crystal & symmetry & functional & remark & total spin moment [μB per formula unit] \\
\hline
Ag8 Al7 Ho1 O16 & P-3m1, #164 & r2SCANh & 4f moments left out & 0.00 \\
Si2 U1 & I4_1/amd, #141 & revTPSS & in its own antiferromagnetic order & 0.00 \\
Am1 La1 Mn2 O6 & Pmc2_1, #26 & r2SCAN+U & - & 2.0 \\
Fe1 Ge1 H6 O6 & P1, #1 & B3LYP & - & 2.00 \\
Pt5B2 & C2/c & GGA-PBEsol & - & 0.00 \\
Heusler Co2TiSn & Fm-3m & r²SCAN & - & 2.0 \\
Ba2 Co1 Ge1 & Cm, #8 & r²SCAN & doubtful; another spin order may be lower & 1.03 \\
Cl5 Cs2 Mo1 & P4/mmm, #123 & PBEsol+SOC & not the ground state & 3.00 \\
Al1 B1 O4 Sr1 & Cc, #9 & HSE & - & 0.00 \\
Rh1 Sb1 Sc1 & F-43m, #216 & r²SCAN & - & 0.00 \\
Ho3 In5 & Cmcm, #63 & r²SCAN & 4f moments left out & 0.00 \\
Ag1 Bi1 Se4 Sn2 & R-3m, #166 & r2SCAN+rVV10 & - & 0.00 \\
C1 Mn2 Si2 Zr2 & I4/mmm, #139 & LDA & another spin order may be lower & 1.53 \\
ScSe2 & P-3m1 & r2SCAN+D4 & - & 0.00 \\
HfNI & Pmmn & r2SCAN+D4 & - & 0.00 \\
In3 Si1 Te1 Zr1 & P4/nmm, #129 & r²SCAN & - & 0.00 \\